At the r²SCAN level, Cs₂Ag₂F₁₃ in C2 shows a volume of the unit cell of 623.2 Å³, a number of formula units Z of 2 and a volume per atom of 18.33 Å³.